Q: What does GGA-PBEsol give for CsKHgO2 [I4mm]?
A: The unit-cell volume (10 atoms) is 246.6 Å³.

Task: estimate the GGA-PBEsol result for MgZnSc4O8 [F-43m].
Answer: unit-cell volume 663.3 Å³ and number of formula units Z 4

Task: estimate the GGA-PBE result for Ga2AlP2Sb [I-4m2].
Answer: unit-cell volume 283.2 Å³, number of atoms in the cell 12 and volume per atom 23.60 Å³

Q: What does DFT-LDA give for CsCl-type YZn?
A: The unit-cell volume is 41.79 Å³ and the number of formula units Z is 1.

Q: What does r2SCAN+D3(BJ)-ATM give for ordered Zr0.75Ti0.25O2 [P-43m]?
A: The unit-cell volume (12 atoms) is 130.2 Å³ and the volume per atom is 10.85 Å³.

Q: What does HSE give for AuAlSe2 [I-42d]?
A: The unit-cell volume is 387.6 Å³ and the number of formula units Z is 4.

Q: What does r²SCAN give for CuPtTaO6 [P42nm]?
A: The unit-cell volume is 194.8 Å³, the number of formula units Z is 2 and the volume per atom is 10.82 Å³.

Task: estimate the r²SCAN result for Bh CoPt [P-6m2].
Answer: unit-cell volume (Z = 1) 26.73 Å³ and volume per atom 13.37 Å³